Calculated properties

When Sr₂BiFeO₆ (space group P2₁/c) is calculated with r²SCAN + spin-orbit coupling, the magnetocrystalline anisotropy energy per unit volume is 0.0085 MJ/m³ and the E_MAE is 0.0070 meV per magnetic atom.
We ran r²SCAN + spin-orbit coupling on CrRu₃ (space group Imm2) and found that its magnetocrystalline anisotropy energy per unit volume is 0.43 MJ/m³ and its E_MAE is 0.14 meV per magnetic atom.
When TlAgMnCl4 (space group P21/m) is calculated with r²SCAN + spin-orbit coupling, the magnetocrystalline anisotropy energy per unit volume is 0.023 MJ/m³ and the E_MAE is 0.026 meV per magnetic atom.
When Sc₂Co₁₂P₇ (space group P6̄) is calculated with r²SCAN + spin-orbit coupling, the magnetocrystalline anisotropy energy per unit volume is 0.20 MJ/m³, the E_MAE is 0.098 meV per magnetic atom, the anisotropy field is 1.7 T, the magnetic hardness parameter κ is 1.66, the BH_max limit is 18 kJ/m³ and the spin magnetization is 0.30 T.
We ran r²SCAN + spin-orbit coupling on Sr₂MnN₃ (space group P1̄) and found that its magnetocrystalline anisotropy energy per unit volume is 0.019 MJ/m³ and its E_MAE is 0.011 meV per magnetic atom.
We ran r²SCAN + spin-orbit coupling on Na2TlMnF8 (space group C2/m) and found that its magnetocrystalline anisotropy energy per unit volume is 0.35 MJ/m³, its E_MAE is 0.36 meV per magnetic atom, its anisotropy field is 3.1 T, its magnetic hardness parameter κ is 2.36, its BH_max limit is 16 kJ/m³ and its spin magnetization is 0.28 T.
We ran r²SCAN + spin-orbit coupling on FePd₃ (space group Imm2) and found that its magnetocrystalline anisotropy energy per unit volume is 0.37 MJ/m³, its E_MAE is 0.13 meV per magnetic atom, its anisotropy field is 1.1 T, its magnetic hardness parameter κ is 0.80, its BH_max limit is 147 kJ/m³ and its spin magnetization is 0.86 T. Measurements on FePd3 (phase not stated) find a saturation moment per atom of 1.09 μB (atomically ordered, extrapolated to 0 K and infinite field, magnetic induction).
When MgCrAu₆ (space group P4/mmm) is calculated with r²SCAN + spin-orbit coupling, the magnetocrystalline anisotropy energy per unit volume is 0.48 MJ/m³, the E_MAE is 0.41 meV per magnetic atom, the anisotropy field is 3.1 T, the magnetic hardness parameter κ is 2.03, the BH_max limit is 29 kJ/m³ and the spin magnetization is 0.38 T.
We ran r²SCAN + spin-orbit coupling on Mg₂Co₃Ga (space group P6₃/mmc) and found that its magnetocrystalline anisotropy energy per unit volume is 1.19 MJ/m³, its E_MAE is 0.21 meV per magnetic atom, its anisotropy field is 5.0 T, its magnetic hardness parameter κ is 2.05, its BH_max limit is 71 kJ/m³ and its spin magnetization is 0.60 T.
When Sr₂CoO₄ (space group Cmce) is calculated with r²SCAN + spin-orbit coupling, the magnetocrystalline anisotropy energy per unit volume is 0.0060 MJ/m³, the E_MAE is 0.0034 meV per magnetic atom and the spin magnetization is 0.38 T.